First-principles data

When trigonal Ta2HfSi2C5 (No. 156) is calculated with HSE06, the theoretical VBM–CBM gap is 0.00 eV.